{"formula": "RuPt5", "sg": "P4/mmm", "xc": "r2SCAN", "Re εr at 633 nm wavelength": -26, "Im(ε) at 633 nm": 25}
{"formula": "Au1 Sn1", "sg": "P2_1/m", "xc": "r2SCAN", "Re εr at 633 nm wavelength": -27, "Im(ε) at 633 nm": 20}
{"formula": "Sc2Zn2Ga", "sg": "P4/mbm", "xc": "r2SCAN", "Re εr at 633 nm wavelength": -2.9, "Im(ε) at 633 nm": 17}
{"formula": "Hf4 In5 Zn2", "sg": "P2/m", "xc": "r2SCAN", "Re εr at 633 nm wavelength": 5.3, "Im(ε) at 633 nm": 24}
{"formula": "Ag1 Ge4 Pd3 Y2", "sg": "P-4m2", "xc": "r2SCAN", "Re εr at 633 nm wavelength": -5.9, "Im(ε) at 633 nm": 13}
{"formula": "AuAsSe", "sg": "P1", "xc": "r2SCAN", "Re εr at 633 nm wavelength": 4.5, "Im(ε) at 633 nm": 8.4}
{"formula": "Nb1 Rh3 Ta2", "sg": "Pmma", "xc": "r2SCAN", "Re εr at 633 nm wavelength": -2.6, "Im(ε) at 633 nm": 26}
{"formula": "Ca1 Ga3 Zn2", "sg": "P6/mmm", "xc": "r2SCAN", "Re εr at 633 nm wavelength": -5.7, "Im(ε) at 633 nm": 20}
{"formula": "Ge2 Ho2 Os1", "sg": "C2/m", "xc": "r2SCAN", "Re εr at 633 nm wavelength": 6.8, "Im(ε) at 633 nm": 15}
{"formula": "Cu1 Pd8 Zn2", "sg": "C2/m", "xc": "r2SCAN", "Re εr at 633 nm wavelength": -9.9, "Im(ε) at 633 nm": 20}
{"formula": "Ta2WMn", "sg": "Fm-3m", "xc": "r2SCAN", "Re εr at 633 nm wavelength": 8.8, "Im(ε) at 633 nm": 23}
{"formula": "Ag1 Ca4 Ga3", "sg": "Pmm2", "xc": "r2SCAN", "Re εr at 633 nm wavelength": -8.2, "Im(ε) at 633 nm": 14}
{"formula": "La2Rh3CuAs4", "sg": "P-4m2", "xc": "r2SCAN", "Re εr at 633 nm wavelength": 0.34, "Im(ε) at 633 nm": 9.5}
{"formula": "SrAu3Sc4O12", "sg": "Im-3", "xc": "r2SCAN", "Re εr at 633 nm wavelength": 5.4, "Im(ε) at 633 nm": 0.49}
{"formula": "In1 Ir1 Y2", "sg": "P4/mmm", "xc": "r2SCAN", "Re εr at 633 nm wavelength": -1.8, "Im(ε) at 633 nm": 14}
{"formula": "Al1 Cu1 Y2", "sg": "Amm2", "xc": "r2SCAN", "Re εr at 633 nm wavelength": -7.4, "Im(ε) at 633 nm": 13}
{"formula": "Ag4 Ca2 Ga3 Mg1", "sg": "P-4m2", "xc": "r2SCAN", "Re εr at 633 nm wavelength": -16, "Im(ε) at 633 nm": 8.9}
{"formula": "La1 Ni1 Sn2", "sg": "Cmcm", "xc": "r2SCAN", "Re εr at 633 nm wavelength": 1.9, "Im(ε) at 633 nm": 17}
{"formula": "Co2 Mg1 Nb1", "sg": "P4/mmm", "xc": "r2SCAN", "Re εr at 633 nm wavelength": 9.9, "Im(ε) at 633 nm": 27}
{"formula": "Ta4GeB", "sg": "P4/mcc", "xc": "r2SCAN", "Re εr at 633 nm wavelength": 6.9, "Im(ε) at 633 nm": 24}
{"formula": "V-phase Sc2AlSi2", "xc": "r2SCAN", "Re εr at 633 nm wavelength": 10, "Im(ε) at 633 nm": 22}
{"formula": "Ge3 Pd4 Sr2 Zn1", "sg": "P-4m2", "xc": "r2SCAN", "Re εr at 633 nm wavelength": -8.6, "Im(ε) at 633 nm": 11}
{"formula": "Al4 Au3 Ga1 Y2", "sg": "P-4m2", "xc": "r2SCAN", "Re εr at 633 nm wavelength": -0.80, "Im(ε) at 633 nm": 16}
{"formula": "C1 Ca3 Ir2", "sg": "C2/c", "xc": "r2SCAN", "Re εr at 633 nm wavelength": 1.8, "Im(ε) at 633 nm": 9.1}
{"formula": "N3 Zr4", "sg": "C2/m", "xc": "r2SCAN", "Re εr at 633 nm wavelength": 0.10, "Im(ε) at 633 nm": 26}